Simulation summary

Within DFT-r2SCAN, monoclinic KO₁₂P₄Tb [P2₁] (remark: 4f levels left out) is found to have an energy above the ground-state hull of 0.0 meV per atom and a density of 3.59 g/cm³.